Simulation summary

Crystal	Symmetry	Method	Result
orthorhombic FeCoGe₄	Cmmm	PET-OMat-S (machine-learned potential)	unit cell volume (Z = 2) 204.2 Å³; volume per atom 17.01 Å³
monoclinic ScGa₂In₃N₆	Cm	PET-MAD-S 1.6 (machine-learned potential)	unit cell volume 334.0 Å³; number of atoms in the cell 24